With r2SCAN meta-GGA, we obtain for V3Si on Si(111), with segregated Se an interface energy of 0.58 J/m².
With r2SCAN meta-GGA, we obtain for hexagonal Co2 Ni1 Sc3 Sn3 (P-62m) a unscreened plasma energy of free electrons of 2.34 eV, a least unscreened plasma energy over polarisations of 1.76 eV, a lowest plasmon of 15.23 eV, a sunlight absorbed by an opaque piece of 48 %, a daylight through a 10 nm film of 19 % and a width of hyperbolic range of 0.00 eV.